{"formula": "TiSn6O8", "sg": "F-43m", "xc": "r2SCAN+rVV10", "total spin moment [μB/formula unit]": 0.00}
{"formula": "vanadium(III) oxyfluoride", "sg": "No. 31", "xc": "PBE+U", "magnetic moment [μB per formula unit]": 2.00}
{"formula": "AuScO", "sg": "No. 129", "xc": "r2SCAN+rVV10", "total magnetic moment [μB per formula unit]": 0.00}
{"formula": "CoCu2", "sg": "No. 139", "xc": "DFT (PBE)", "remark": "another spin order may be lower", "magnetic moment per formula unit [μB]": 1.57}
{"formula": "NaHg4SbTe3", "sg": "No. 146", "xc": "r2SCAN+rVV10", "total spin moment [μB/formula unit]": 0.00}
{"formula": "CrFe2Rh", "sg": "No. 119", "xc": "DFT (PBEsol)", "remark": "doubtful", "total magnetic moment [μB/formula unit]": 2.85}
{"formula": "FeO(SO4)", "sg": "No. 15", "xc": "r2SCAN+U", "net magnetic moment [μB per formula unit]": 0.00}
{"formula": "Rb4Hf4Ge3O16", "sg": "No. 32", "xc": "r2SCANh", "total magnetic moment per formula unit [μB]": 0.00}
{"formula": "K2Fe2O(BO3)2", "sg": "P321", "xc": "r2SCAN+U", "total magnetic moment per formula unit [μB]": 0.00}
{"formula": "TiRhCoPb", "sg": "No. 160", "xc": "MS1", "total magnetization [μB per formula unit]": 0.00}
{"formula": "LiFeS2", "sg": "No. 12", "xc": "MS2", "net magnetic moment [μB per formula unit]": 0.00}
{"formula": "Ti3Fe8Al", "sg": "P3m1", "xc": "DFT (r2SCAN)", "net magnetic moment [μB/formula unit]": 14.13}